First-principles data

YZr5O12 in P1
functional: DFT-r2SCAN
nearest neighbours (Zr–O): 2.00 Å
nearest neighbours (Y–O): 2.23 Å

rhombohedral Au3AsS3 in R3c
functional: DFT-r2SCAN
mean on site force constant (Au): 114 N/m
mean on site force constant (As): 149 N/m
mean on site force constant (S): 171 N/m

cubic AlTi4Se4S4 in F-43m
functional: DFT-r2SCAN
elastic constant (C11): 91.6 GPa
elastic constant (C12): 43.7 GPa
elastic constant (C44): 38.1 GPa

orthorhombic Fe5Rh6Cu in Cmmm
functional: r²SCAN with spin–orbit coupling
magnetic anisotropy constant: 0.29 MJ/m³
magnetic anisotropy energy: 0.057 meV per magnetic atom
magnetic anisotropy field: 0.43 T
magnetic hardness parameter: 0.36
bound on the energy product: 425 kJ/m³
spin magnetisation: 1.67 T

AlIrF6 in R-3, at 300 K
functional: DFT-r2SCAN
cubic forces at classical thermal displacements percent of harmonic: 16
four phonon percent of heat carrying phonons scattering: 6
tunnelling percent of conductivity: 2

Mg3CdSe4 in P-43m, at 300 K
functional: r²SCAN+rVV10
frequency below which heat is carried (50%): 39 cm-1
frequency below which heat is carried (90%): 96 cm-1

tetragonal YAg8Zn4 in I4/mmm
functional: DFT-r2SCAN
mean Bader basin volume (Y): 16.6 Å³
mean Bader basin volume (Ag): 19.0 Å³
mean Bader basin volume (Zn): 13.8 Å³

Nb14IrPt in Cmmm
functional: DFT-r2SCAN
states at the Fermi level per eV per atom of its element (Nb 4d): 0.76
states at the Fermi level per eV per atom of its element (Ir 5d): 0.37
states at the Fermi level per eV per atom of its element (Pt 5d): 0.29